DFT-r2SCAN run on GdPt2In (space group P63/mmc) finished: real relative permittivity (n² − k²) at 633 nm = -3.4, imaginary part of the dielectric constant at a wavelength of 633 nm = 12
DFT-r2SCAN run on YRhGa (space group Pnma) finished: real relative permittivity (n² − k²) at 633 nm = -0.73, imaginary part of the dielectric constant at a wavelength of 633 nm = 17